We ran DFT (r2SCAN) on NaYO₂ in C2/c and found that its unit cell volume is 434.6 Å³, its number of atoms in the cell is 32 and its volume per atom is 13.58 Å³.

We ran DFT (r2SCAN) on Zr₄Ti₃Co₂ in C2/m and found that its unit cell volume (18 atoms) is 335.0 Å³ and its volume per atom is 18.61 Å³.

When Ce₆PuO₁₂ in R3̄ is calculated with r²SCAN+U, the unit cell volume (hexagonal axes) is 889.8 Å³ and the number of formula units Z is 3.

We ran hybrid DFT (HSE06) on LaYInAl in F-43m and found that its unit cell volume (16 atoms) is 433.6 Å³.

We ran hybrid DFT (HSE06) on MgCdS₂ in I4̄2d and found that its unit cell volume is 384.2 Å³ and its number of formula units Z is 4.

We ran r²SCAN+rVV10 on RbAcSnS₄ in P2₁/m and found that its unit cell volume is 419.6 Å³ and its number of atoms in the cell is 14.

We ran DFT (r2SCAN) on NaPTeO5 in P-1 and found that its unit cell volume is 212.3 Å³ and its number of atoms in the cell is 16.

We ran DFT (r2SCAN) on Hf5Ni3 in P4/mmm and found that its unit cell volume (Z = 1) is 137.9 Å³.